DFT results

Calculations on ZrTiMo [Imma] with DFT (r2SCAN) yield a magnitude of C_Q(Ti) of 14.3 MHz, a position of the highest-frequency peak in the titanium NQR spectrum of 2.83 MHz, a molybdenum electric field gradient (V_zz) of 10.3 ×10²¹ V/m², a Mo quadrupolar asymmetry parameter η_Q of 1, a magnitude of C_Q(Mo) of 5.50 MHz and a position of the highest-frequency peak in the molybdenum NQR spectrum of 1.46 MHz.
Calculations on BaSrMgTe3 [Pnma] with r²SCAN+rVV10 yield a magnitude of C_Q(Sr) of 16.9 MHz, a position of the highest-frequency peak in the strontium NQR spectrum of 2.69 MHz, a magnesium electric field gradient (V_zz) of -0.22 ×10²¹ V/m², a Mg quadrupolar asymmetry parameter η_Q of 0.64, a magnitude of C_Q(Mg) of 1.05 MHz and a position of the highest-frequency peak in the magnesium NQR spectrum of 0.296 MHz.
Calculations on Ta₂V₃Si [P6₃/mmc] with DFT (r2SCAN) yield a magnitude of C_Q(V) of 1.31 MHz, a position of the highest-frequency peak in the vanadium NQR spectrum of 0.254 MHz, a silicon electric field gradient (V_zz) of -3.21 ×10²¹ V/m² and a Si quadrupolar asymmetry parameter η_Q of 0.00.
With r²SCAN+rVV10, we obtain for Cs₄Na₂BiAs [P-6m2] a magnitude of C_Q(As) of 31.5 MHz and a position of the highest-frequency peak in the arsenic NQR spectrum of 15.7 MHz.
With r²SCAN+rVV10, we obtain for KTlCu₂Br₄ [I222] a magnitude of C_Q(Br) of 145 MHz and a position of the highest-frequency peak in the bromine NQR spectrum of 74.3 MHz.
Calculations on Ba₂MgPt₄Sb₃ [P-4m2] with DFT (r2SCAN) yield a magnitude of C_Q(Mg) of 6.16 MHz and a position of the highest-frequency peak in the magnesium NQR spectrum of 1.85 MHz.
Calculations on 2H-vanadium(IV) sulfide with r²SCAN+rVV10 yield a magnitude of C_Q(S) of 8.65 MHz and a position of the highest-frequency peak in the sulfur NQR spectrum of 4.32 MHz.
With r²SCAN+rVV10, we obtain for RbCdSbBr₆ [P312] a magnitude of C_Q(Br) of 149 MHz and a position of the highest-frequency peak in the bromine NQR spectrum of 83.0 MHz.
With DFT (r2SCAN), we obtain for MnMoN2 [P63/mmc] a magnitude of C_Q(Mo) of 1.49 MHz, a position of the highest-frequency peak in the molybdenum NQR spectrum of 0.445 MHz, a nitrogen electric field gradient (V_zz) of -1.42 ×10²¹ V/m², a N quadrupolar asymmetry parameter η_Q of 0.03, a magnitude of C_Q(N) of 0.703 MHz and a position of the highest-frequency peak in the nitrogen NQR spectrum of 0.531 MHz.
With r²SCAN+rVV10, we obtain for Sr₆Bi₂AsS [P2₁/c] a magnitude of C_Q(As) of 40.3 MHz, a position of the highest-frequency peak in the arsenic NQR spectrum of 22.4 MHz, a sulfur electric field gradient (V_zz) of -1.91 ×10²¹ V/m², a S quadrupolar asymmetry parameter η_Q of 0.86, a magnitude of C_Q(S) of 3.21 MHz and a position of the highest-frequency peak in the sulfur NQR spectrum of 1.79 MHz.
With DFT (r2SCAN), we obtain for La4CoPd [C2/c] a magnitude of C_Q(Pd) of 199 MHz and a position of the highest-frequency peak in the palladium NQR spectrum of 55.7 MHz.
With DFT (r2SCAN), we obtain for CaCu₃Zn₂ [Cmcm] a magnitude of C_Q(Zn) of 8.23 MHz and a position of the highest-frequency peak in the zinc NQR spectrum of 2.43 MHz.